DFT results

monoclinic ZrO2 (space group P21/c), Pb on Zr's site, in the growth that favours it most / r2SCAN with HSE06 band edges (remark: further charges may be stable) / midgap formation energy: 1.25 eV